compound & symmetry & case & method & result \\
\hline
GaLuB2O6 & R-3, no. 148 & -1.5% biaxial strain parallel to (0001) & GGA-PBEsol & hole effective mass mh* harmonically averaged over directions 1.699 m_0; total energy per atom referenced to zero strain 5.557 meV atom⁻¹; average in-plane normal stress (+ tensile, − compressive) -5.772 GPa \\
barium platinum antimonide Ba2Pt2Sb & C2/c, no. 15 & - & r2SCAN+rVV10 & reflectivity at 450 nm 41 %; reflectivity at 550 nm 42 %; reflectivity at 633 nm 48 %; reflectivity at 650 nm 48 % \\